Simulation summary

Calculations on FePSc (space group Pnma, #62) with r2SCAN yield a net magnetic moment of 2.01 μB per formula unit.

Calculations on Cd(OH)Br (space group P-3m1) with r2SCAN yield a net magnetic moment of 0.00 μB per formula unit.

With r2SCAN, we obtain for As2BaPt2 (space group P4/mmm, #123) (remark: the magnetic order is undecided) a net magnetic moment of 0.36 μB per formula unit.

Calculations on D0a NbPt3 with r2SCAN+rVV10 yield a net magnetic moment of 0.00 μB per formula unit.

Calculations on MnO4V2 (space group P1, #1) with r2SCAN+U yield a net magnetic moment of 0.00 μB per formula unit.

Calculations on Mg3W2O10 (space group Pbcn) with r2SCAN (remark: the magnetic order is undecided) yield a net magnetic moment of 2.00 μB per formula unit.

With PBEsol, we obtain for SnSbTe (space group P-3m1) a net magnetic moment of 0.00 μB per formula unit.

Calculations on Re3Rh (space group P63/mmc, #194) with r2SCAN yield a net magnetic moment of 0.00 μB per formula unit.

With r2SCAN, we obtain for B3HgSc2 (space group R-3m, #166) a net magnetic moment of 0.00 μB per formula unit.

With r2SCAN, we obtain for CaTiTeO6 (space group P312) a net magnetic moment of 0.00 μB per formula unit.

With MVS, we obtain for Co2Pd2Si (space group Cmmm, #65) (remark: another spin order may be lower) a net magnetic moment of 3.56 μB per formula unit.

Calculations on Li2Zn5TiS8 (space group P-4) with r2SCAN yield a net magnetic moment of 0.00 μB per formula unit.

With r2SCAN, we obtain for A15 GeTa3 a net magnetic moment of 0.00 μB per formula unit.

With r2SCAN+rVV10, we obtain for Br2FPu (space group P63/mmc, #194) a net magnetic moment of 5.0 μB per formula unit.

With OFR2, we obtain for FeSbV (space group P63/mmc, #194) a net magnetic moment of 0.00 μB per formula unit.

Calculations on O24P6Sb5 (space group P1, #1) with r2SCAN yield a net magnetic moment of 1.00 μB per formula unit.

Calculations on cubic strontium manganite with r2SCAN+rVV10 yield a net magnetic moment of 0.00 μB per formula unit.

Calculations on Mn2S4V (space group P-1, #2) with r2SCAN+rVV10 yield a net magnetic moment of 0.00 μB per formula unit.

With r2SCAN+rVV10, we obtain for CoK2Pt3Te6 (space group P-3m1, #164) a net magnetic moment of 0.00 μB per formula unit.

Calculations on ClPSi3 (space group Pca21, #29) with r2SCAN+rVV10 yield a net magnetic moment of 0.00 μB per formula unit.

With r2SCAN, we obtain for Mg2Mn2O9Ta2 (space group P-3c1, #165) a net magnetic moment of 0.00 μB per formula unit.

With r2SCAN, we obtain for HfZr5 (space group P-62m) a net magnetic moment of 0.00 μB per formula unit.

With r2SCAN, we obtain for B2CeCo2N (space group I4/mmm, #139) a net magnetic moment of 0.68 μB per formula unit.

With HSEsol, we obtain for Ga2LiNaTe4 (space group I222, #23) a net magnetic moment of 0.00 μB per formula unit.

Calculations on SiNF (space group P3m1) with r2SCAN+rVV10 yield a net magnetic moment of 0.00 μB per formula unit.

With PBE+U, we obtain for EuN7Si4Y (space group P63mc, #186) a net magnetic moment of 6.99 μB per formula unit.

Calculations on Co9FePt2 (space group P3m1, #156) with PBEsol (remark: another spin order may be lower) yield a net magnetic moment of 17.89 μB per formula unit.

With optB88-vdW, we obtain for O6Ti2V (space group Pnnm, #58) (remark: other calculations of this phase find no net moment) a net magnetic moment of 1.00 μB per formula unit.

Calculations on Bi4CdSe7 (space group P-3m1) with vdW-DF3-opt2 yield a net magnetic moment of 0.00 μB per formula unit.

Calculations on NaCl-type indium phosphide with r2SCAN yield a net magnetic moment of 0.00 μB per formula unit.

With r2SCAN, we obtain for Cd2HfNa3O6 (space group C2/m, #12) a net magnetic moment of 1.00 μB per formula unit.

Calculations on F7V2 (space group Pna21, #33) with r2SCAN+U+rVV10 (remark: the magnetic order is undecided) yield a net magnetic moment of 0.00 μB per formula unit.